Calculated properties

According to GW (G0W0@r2SCAN), SiSeS (Ima2, no. 46) has a calculated band gap of 4.21 eV. At the DFT (r2SCAN) level, AuMn$_4$S$_8$ (F$\bar{4}$3m, no. 216) shows a log moment slope with log volume of 0.77 and a hydrostatic bulk modulus of 65.8 GPa.